First-principles data

1. Al2 S2 Se2 Zn1 [P2]: PBEsol+D3 (remark: doubtful: it includes the strain energy of another functional's geometry) E_mix (ref. ZnAl2Se4 and ZnAl2S4, both P-42m) 5.248 meV atom⁻¹